DFT results

With OFR2, we obtain for TaWCo₄Al₂ (P4/mmm) (remark: doubtful) a unit cell volume of 100.8 Å³, a number of atoms in the cell of 8 and a volume per atom of 12.60 Å³. With DFT-r2SCAN, we obtain for yttrium(III) hydride (YH₃) (Pm3̄n) a unit cell volume of 70.16 Å³ and a number of atoms in the cell of 8.